Computed values

Calculations on η-Sn4Au (space group Ccce) with PBE yield a conventional cell volume of 522.9 Å³, a number of atoms in the cell of 20 and a volume per atom of 26.14 Å³.
Calculations on vanadium monohydride (VH) (space group Cccm) with PBEsol yield a conventional cell volume of 61.61 Å³, a number of atoms in the cell of 8 and a volume per atom of 7.701 Å³.
Calculations on PbGeO2 (space group Pnma) with rev-vdW-DF2 yield a conventional cell volume of 274.2 Å³ and a number of atoms in the cell of 16.
Calculations on IrNbSi (space group P-62m) with PBEsol yield a conventional cell volume (9 atoms) of 132.1 Å³.
Calculations on Gd2W4O15 (space group P21/c) with r²SCAN+U yield a conventional cell volume of 686.3 Å³, a number of atoms in the cell of 42 and a volume per atom of 16.34 Å³.
Calculations on Zn3CdS2O2 (space group Amm2) with LDA yield a conventional cell volume of 266.5 Å³ and a number of formula units Z of 2.
Calculations on Pd2KO3 (space group R-3m) with HSE06+D3 yield a conventional cell volume (hexagonal axes) of 573.5 Å³ and a number of formula units Z of 6.
Calculations on Ir2VTiY (space group F222) with MACE-MPA-0 (machine-learned potential) (remark: doubtful: it relaxed to a cell whose proportions differ from the given one's by over 8%) yield a conventional cell volume of 374.3 Å³, a number of formula units Z of 4 and a volume per atom of 18.71 Å³.
Calculations on full-Heusler SnMnNi2 with HSE06+D3 yield a conventional cell volume (16 atoms) of 213.0 Å³.
Calculations on HfSeS (space group R3m) with LDA yield a conventional cell volume (hexagonal axes, Z = 3) of 205.4 Å³ and a volume per atom of 22.82 Å³.
Calculations on TaSi3C4 (space group P3m1) with LDA yield a conventional cell volume of 88.84 Å³ and a number of atoms in the cell of 8.
Calculations on GaCuMg (space group P-62m) with optB86b-vdW yield a conventional cell volume of 145.2 Å³ and a number of atoms in the cell of 9.
Calculations on kesterite-type SnHgCu2Se4 with PET-MAD-S 1.6 (machine-learned potential) yield a conventional cell volume of 395.8 Å³, a number of formula units Z of 2 and a volume per atom of 24.74 Å³.
With SCAN+rVV10, we obtain for Ba2SrSeO6 (space group Fm-3m) a conventional cell volume (40 atoms) of 584.4 Å³.
Calculations on Ni7O8 (space group Cmmm) with HSE06 yield a conventional cell volume of 283.5 Å³, a number of atoms in the cell of 30 and a volume per atom of 9.450 Å³.
Calculations on Ho2O2Se (space group P-3m1) with PBEsol yield a conventional cell volume (Z = 1) of 83.82 Å³ and a volume per atom of 16.76 Å³.
Calculations on ScB4As5 (space group R3m) with PBEsol yield a conventional cell volume (hexagonal axes) of 462.1 Å³, a number of atoms in the cell of 30 and a volume per atom of 15.40 Å³.
With MACE-MPA-0 (machine-learned potential), we obtain for Ni2PtFe3 (space group Pmma) a conventional cell volume of 148.2 Å³, a number of atoms in the cell of 12 and a volume per atom of 12.35 Å³.
Calculations on PdSiS3 (space group C2/m) with rVV10 yield a conventional cell volume (20 atoms) of 424.1 Å³.
Calculations on AlInScN3 (space group P3m1) with PBEsol yield a conventional cell volume of 64.10 Å³ and a number of atoms in the cell of 6.
With r2SCAN, we obtain for Ta4C3As2 (space group P-3m1) a conventional cell volume (Z = 1) of 122.0 Å³ and a volume per atom of 13.55 Å³.
Calculations on BaHSI (space group P63mc) with PBEsol yield a conventional cell volume of 258.5 Å³, a number of formula units Z of 2 and a volume per atom of 32.32 Å³.
Calculations on MgPbSSe (space group P-6m2) with rev-vdW-DF2 yield a conventional cell volume of 261.3 Å³, a number of formula units Z of 2 and a volume per atom of 32.67 Å³.
Calculations on Cs4Cl3Br (space group I4/mmm) with r2SCAN yield a conventional cell volume of 712.3 Å³, a number of formula units Z of 2 and a volume per atom of 44.52 Å³.